Computed values

Tm4S3 (Pm-3m) by r2SCAN → volume of the conventional unit cell 154.3 Å³, number of atoms in the cell 7, volume per atom 22.04 Å³
cubic rubidium aluminate (RbAlO2) (Fd-3m, #227) by PBEsol → volume of the conventional unit cell 520.5 Å³, number of atoms in the cell 32, volume per atom 16.27 Å³
rhombohedral Cu3ScSe3 (R-3, #148) by r2SCAN → volume of the conventional unit cell (hexagonal axes, 42 atoms) 775.7 Å³, volume per atom 18.47 Å³
monoclinic bismuth diselenide (BiSe2) (C2/m, #12) by r2SCAN+D4 → volume of the conventional unit cell 365.4 Å³, number of formula units Z 4
CsCl-type MgPd (Pm-3m, #221) by PET-OMAD-S (machine-learned potential) → volume of the conventional unit cell 31.07 Å³, number of atoms in the cell 2, volume per atom 15.54 Å³
orthorhombic La3RhSn (Pnma, #62) by r2SCAN → volume of the conventional unit cell 655.8 Å³, number of formula units Z 4
rhombohedral LaZnGeI (R-3m, #166) by rev-vdW-DF2 → volume of the conventional unit cell (hexagonal axes, 24 atoms) 695.4 Å³
NiHg (Pm-3m) by LDA → volume of the conventional unit cell 28.57 Å³, number of formula units Z 1
trigonal Sr3S2Te (P-3m1, #164) by r2SCAN → volume of the conventional unit cell 184.6 Å³, number of formula units Z 1, volume per atom 30.77 Å³
Ag2IrNiCu2Al2 (P-4m2) by PET-OMat-S (machine-learned potential) → volume of the conventional unit cell 112.4 Å³, number of atoms in the cell 8
orthorhombic Pt2CuGa (Pmmm, #47) by TM → volume of the conventional unit cell 55.10 Å³, number of atoms in the cell 4
tetragonal La2IrGaSb (P4/mmm, #123) by PBEsol → volume of the conventional unit cell (5 atoms) 141.8 Å³